Simulation summary

| formula | space group | method | result | experiment |
|---|---|---|---|---|
| Cs5FeO4 | I-4 | DFT (PBE) | total magnetic moment per atom 0.0 μB/atom | - |
| Tl3NbS4 | I-43m | HSE06 hybrid DFT | calculated band-gap energy 3.1 eV | optical gap = 2.5 eV (optical transmittance edge) |